Simulation summary

Formula  Symmetry  Theory  Remark  Result
D023 ZrAl$_{3}$  I4/mmm  r2SCAN  -  unit cell volume 275.2 Å³; number of atoms in the cell 16
CoFe  P2/c  PBEsol  -  unit cell volume 87.37 Å³; number of atoms in the cell 8
UGa$_{2}$  P6/mmm  LDA  doubtful: the cell's symmetry or starting geometry may have kept it from a lower structure  volume of the conventional unit cell 52.21 Å³; number of atoms in the cell 3
Zr$_{4}$Sb$_{3}$  I$\bar{4}$3d  r²SCAN+rVV10  -  unit cell volume (28 atoms) 638.7 Å³; volume per atom 22.81 Å³
LaTlO3  P63/mmc  r2SCAN  -  cell volume (10 atoms) 165.4 Å³
FeGaAlSe$_{4}$  I$\bar{4}$  r2SCAN  -  cell volume 341.9 Å³; number of atoms in the cell 14; volume per atom 24.42 Å³
BaCrReO$_{6}$  F$\bar{4}$3m  r²SCAN+U  -  cell volume V (Z = 4) 464.8 Å³
HfOS  P213  r2SCAN  -  volume of the conventional unit cell 183.4 Å³; number of atoms in the cell 12
Nb6Ag3Hg  Amm2  HSE06  -  cell volume V (Z = 2) 358.8 Å³
MgPd$_{4}$Sn$_{2}$  R$\bar{3}$m  r2SCAN  -  unit cell volume (hexagonal axes) 376.9 Å³; number of formula units Z 3; volume per atom 17.95 Å³
CaNi$_{2}$Sn$_{2}$O$_{7}$  I4/mmm  rigid-ion Morse (force field)  not the ground state  volume of the unit cell (24 atoms) 283.6 Å³; volume per atom 11.82 Å³
Fe3CoAs4  P21/m  r2SCAN  -  cell volume V 219.5 Å³; number of formula units Z 2
Dy$_{4}$TeSe$_{5}$  Fdd2  r²SCAN+rVV10  -  conventional cell volume 2354 Å³; number of atoms in the cell 80
Au$_{2}$MnSiSe$_{4}$  I$\bar{4}$2m  r2SCAN  -  cell volume (16 atoms) 391.1 Å³
Li$_{2}$Te  P4/nmm  WC  -  volume of the unit cell (Z = 2) 126.5 Å³
RbZnP  P6$_{3}$/mmc  LAK  -  unit-cell volume (6 atoms) 160.3 Å³
Rb$_{2}$Ra$_{2}$SO$_{2}$  C2/m  r²SCANh  -  unit cell volume 452.7 Å³; number of formula units Z 2
Cu2GeSeS2  Imm2  r2SCAN  -  conventional cell volume (Z = 2) 232.4 Å³; volume per atom 19.37 Å³
ScAuS2  R3m  vdW-DF3-opt1  -  cell volume (hexagonal axes, 12 atoms) 240.6 Å³; volume per atom 20.05 Å³
Si$_{5}$C  Imm2  PET-OMat-S (machine-learned potential)  -  cell volume (Z = 2) 198.0 Å³
SrPbTiSnO$_{6}$  P4$_{2}$/mmc  PBE  -  unit-cell volume (20 atoms) 263.5 Å³
ilmenite-type CoTiO$_{3}$  -  rigid-ion Morse (force field)  -  cell volume (hexagonal axes) 318.0 Å³; number of atoms in the cell 30; volume per atom 10.60 Å³
Nb$_{2}$TaV$_{2}$Al  C2/m  PET-MAD-S 1.6 (machine-learned potential)  -  cell volume V (Z = 2) 197.6 Å³
GaNbO$_{4}$  I$\bar{4}$m2  r2SCAN  -  unit cell volume 146.0 Å³; number of formula units Z 2
YIn$_{2}$GaO$_{6}$  R3  PBEsol  -  unit-cell volume (hexagonal axes, Z = 3) 367.5 Å³
Al$_{2}$GeSiO$_{7}$  Cm  WC  -  volume of the unit cell 231.9 Å³; number of atoms in the cell 22
YB$_{4}$  P4/mbm  optB86b-vdW  -  conventional cell volume (Z = 4) 202.0 Å³
B1 HgTe  -  PET-MAD-S 1.6 (machine-learned potential)  -  volume of the conventional unit cell 227.3 Å³; number of formula units Z 4
rock-salt SnSe  Fm-3m  PBEsol  -  unit cell volume (Z = 4) 210.8 Å³
Fe$_{4}$Ru$_{2}$O$_{11}$  Cc  r²SCAN+U  -  conventional cell volume (Z = 4) 701.8 Å³
SnGe3Se8  P-4  PBEsol  -  unit cell volume 333.5 Å³; number of atoms in the cell 12; volume per atom 27.79 Å³
In$_{5}$GaP$_{4}$As$_{2}$  P3m1  r2SCAN  -  unit cell volume (12 atoms) 308.6 Å³; volume per atom 25.72 Å³